According to r2SCAN meta-GGA, Ni2B (space group I4/mcm) has a unit cell volume (12 atoms) of 102.4 Å³.
At the DFT (PBEsol) level, Pb<sub>2</sub>ZrSnO<sub>6</sub> (space group I4mm) shows a volume of the conventional unit cell of 281.1 Å³ and a number of formula units Z of 2.